Calculated properties

| formula | symmetry | theory | result |
|---|---|---|---|
| BaSb2 | P21/m | r2SCAN | unit-cell volume 217.4 Å³; number of formula units Z 2; volume per atom 36.23 Å³ |
| HgAl2Te4 | I-42m | r2SCAN | unit cell volume 457.4 Å³; number of formula units Z 2; volume per atom 32.67 Å³ |
| VC | P-6m2 | PBE+rVV10L | volume of the unit cell 18.58 Å³; number of formula units Z 1 |
| CoNiGeSi | Pm | PBE | unit cell volume 101.7 Å³; number of atoms in the cell 8 |
| VSn2PtSe8 | P-3m1 | rev-vdW-DF2 | volume of the conventional unit cell 280.1 Å³; number of formula units Z 1; volume per atom 23.34 Å³ |
| CaSn2F6 | C2/c | r2SCAN | unit cell volume 568.8 Å³; number of atoms in the cell 36 |
| NbNiAs | Pnma | PBE | cell volume V (Z = 4) 172.9 Å³; volume per atom 14.41 Å³ |
| Co2HfSi2 | I4/mmm | PBE | unit-cell volume 133.5 Å³; number of formula units Z 2 |
| TiTaNiAl5 | P4/mmm | r2SCAN | volume of the conventional unit cell 120.9 Å³; number of atoms in the cell 8 |
| CsTlCu2Br4 | I222 | r2SCAN+SOC | unit cell volume (Z = 2) 557.6 Å³; volume per atom 34.85 Å³ |
| V2CrFe | P4/mmm | PBEsol | unit cell volume 46.30 Å³; number of atoms in the cell 4 |
| HgGaAlTe3Se | P1 | PBEsol+D3(BJ) | unit cell volume 197.9 Å³; number of formula units Z 1; volume per atom 28.27 Å³ |
| V3Ni2Si | Fd-3m | r2SCAN | conventional cell volume (96 atoms) 1194 Å³; volume per atom 12.44 Å³ |
| SnGe2O6 | C222 | MACE-MPA-0 (machine-learned potential) | unit cell volume (Z = 2) 337.4 Å³ |
| Li3Al2 | R-3m | HSE06+D3 | unit cell volume (hexagonal axes) 221.4 Å³; number of formula units Z 3 |
| BaW2Se6 | C2/m | PET-MAD-S 1.6 (machine-learned potential) | cell volume V (18 atoms) 519.0 Å³ |
| C26H30O19 | C2 | r2SCAN+rVV10 | unit cell volume 1255 Å³; number of atoms in the cell 150 |
| YGa2 | P6/mmm | r2SCAN | cell volume (3 atoms) 62.48 Å³ |
| β-manganese monoboride | - | PBE0 | cell volume V (8 atoms) 73.60 Å³ |
| PbI2 (lead iodide) | Fd-3m | PBE | conventional cell volume (48 atoms) 2328 Å³ |
| SrTcO3 | C2/m | MACE-MPA-0+D3(BJ) (machine-learned potential) | conventional cell volume 307.4 Å³; number of formula units Z 4; volume per atom 15.37 Å³ |
| Tl6Cr2O7 | P-6 | r2SCAN | volume of the conventional unit cell 305.4 Å³; number of atoms in the cell 15 |
| TiRh2Li | P4/mmm | LDA | unit cell volume (4 atoms) 51.02 Å³; volume per atom 12.75 Å³ |
| Li3Pd2H3 | I4/mmm | r2SCAN | cell volume (16 atoms) 158.1 Å³ |